Computed values

monoclinic nickel gallium boride Ni$_{8}$GaB$_{2}$ in C2/m, No. 12 by r2SCAN → average volume per atom 10.0 Å³ per atom
orthorhombic niobium nickel arsenide NbNiAs in Pnma, No. 62 by r2SCAN → average volume per atom 14.1 Å³ per atom